With r2SCAN+rVV10, we obtain for AlGa₆PSb₆ (space group Imm2) (ε_biax = -2% in the (001) plane) a computed smallest direct gap of 0.758 eV. With r2SCAN, we obtain for a neutral S vacancy in In2TeS4 (space group I4/m) (28-atom cell) a mean outward shift of the defect site's first shell of neighbours of -0.315 Å and a largest shift of a host atom of 1.120 Å. Calculations on SnRhS (space group P2₁/c) (600 K) with r2SCAN yield a frequency below which heat is carried in 100 nm grains (50%) of 69 cm-1 and a frequency below which heat is carried in 100 nm grains (90%) of 125 cm-1. Calculations on Cr(110) on CaTiO3(001) (orthorhombic perovskite structure) with r2SCAN+rVV10 yield a spacing of 1.27 Å. Calculations on Ge₃TeSe₂ (space group P3m1) with r2SCAN+rVV10 shifted to the HSE06 gap yield a computed onset above band gap of 0.16 eV, an onset of direct absorption at 10 per μm of 1.18 eV, a direct absorption at 589 nm of 74 per μm and an efficiency of an ideal solar cell 0.5 μm thick by direct absorption of 19.9 %. With r2SCAN, we obtain for WSr₃O₆ (space group P2₁/c) a density of 6.11 g/cm³, an energy above competing phases of 6 meV/atom and a cohesive energy of 6.03 eV/atom. With r2SCAN+rVV10, we obtain for Fr2LiSbAt6 (space group Fm-3m) an energy above hull of 35 meV/atom, a density of 6.69 g/cm³ and a formation energy with spin-orbit coupling of -0.847 eV/atom. Calculations on Beᵢ diffusion in AlAs (q = +2) with HSE06 yield a migration barrier (in all three dimensions) of 0.95 eV. With HSE06, we obtain for a Ti atom occupying a Sn site in a-Sn₃₃.₃₃O₆₆.₆₇ (⟨…⟩ over sites) (remark: this method failed its lab check; a learned potential made the glass; only 2 of 6 sites gave a value) a transition level above valence band (0/-1) of 3.65 eV and a transition level below conduction band (0/-1) of -1.31 eV. With r2SCAN+rVV10, we obtain for TaOBr₃ (space group C2/m) an electron effective mass of 4.60 electron masses. Calculations on CaMn(PO4)2 (space group C2/m) with r2SCAN+U shifted to the HSE06 gap yield a refractive index at long wavelengths of 1.93, an electronic permittivity of 3.71, a refractive index at 589 nm of 2.01, a birefringence at long wavelengths of 0.062, a birefringence at 589 nm of 0.090 and a Abbe number of 13. With CHGNet 0.3.0 (machine-learned potential), we obtain for Mn₂ScBa₃O₉ (space group P-3m1) (remark: not the ground state) a lowest optical phonon at the zone centre (negative if imaginary) of 59.08 cm⁻¹. With r2SCAN+U, we obtain for TiCoF₆ (space group R-3) a shear modulus of 28.0 GPa, a Young's modulus of 56.9 GPa, a Poisson ratio of 0.02, a density of 3.50 g/cm³, a hydrostatic bulk modulus of 15.1 GPa and a universal anisotropy index of 4.0. Calculations on a (11-20) slab of Pd₂YSb (space group P6₃/mmc) (t_film = 11.3 Å) with r2SCAN yield a density of states within about 0.2 eV of the Fermi level of 0.546 states/eV per atom. With MACE-MPA-0 (machine-learned potential), we obtain for a neutral Si-on-Pd antisite in Pd₂Ca₂Si (space group Fdd2) (30-atom cell, chemical potentials of the pure elements) a formation energy of 0.91 eV. Calculations on In₂Pt₄Y₃ (space group C2/m) with r2SCAN yield an interband ε2 (3 eV) of 8.8 and an interband ε2 (5 eV) of 8.6. Calculations on Zr10IrSb5 (space group I422) with r2SCAN yield a resistivity times mean free path along worst axis of 56.7 ×10⁻¹⁶ Ω m². Calculations on ζ-Fe2N-type W₂C(101) on an orthorhombic Pb₃O₄(110) substrate with r2SCAN+rVV10 yield a shortest distance across of 1.80 Å and an interface dipole of 0.149 eV. Calculations on MgMn₃P₄O₁₄ (space group P2₁/c) with r2SCAN+U shifted to the HSE06 gap yield an onset of direct absorption at 1 per μm of 5.66 eV, a computed onset above band gap of 0.68 eV, an onset of direct absorption at 10 per μm of 7.55 eV, a direct absorption at 589 nm of 0.00 per μm and an efficiency of an ideal solar cell 0.5 μm thick by direct absorption of 0.0 %. With HSE06, we obtain for a S atom occupying a F lattice site in C₁₇H₁₀AgF₅N₄O₂ (space group P-1) (crystallographic site 2i, (x, y, z) = (0.39, 0.67, 0.2)) a transition level above valence band (+1/0) of 0.62 eV, a transition level below conduction band (+1/0) of 2.20 eV, a transition level above valence band (0/-1) of 1.70 eV and a transition level below conduction band (0/-1) of 1.12 eV. Calculations on the (100) surface of V7Mo2 (space group C2/m) (17.9 Å film) with HSE06 yield a density of states within about 0.2 eV of the Fermi level of 0.873 states/eV per atom. Calculations on TiNa₄O₄ (space group P-1) with r2SCAN yield an electron Frohlich coupling of 2.69, an electron polaron binding of 158 meV, an electron polaron mass of 1.1 m_e and a mean longitudinal polar phonon of 56 meV. Calculations on an O interstitial in W₂InCuO₈ (space group C2/c) with r2SCAN with HSE06 band edges (remark: further charges may be stable) yield a transition level above valence band (0/-2) of 0.30 eV and a transition level below conduction band (0/-2) of 1.38 eV. Calculations on Ruddlesden–Popper Al₂Dy₂SrO₇ with r2SCAN yield an electron Frohlich coupling of 2.46, an electron polaron binding of 165 meV, an electron polaron mass of 0.94 m_e, a hole Frohlich coupling of 4.08, a hole polaron binding of 276 meV and a mean longitudinal polar phonon of 64 meV.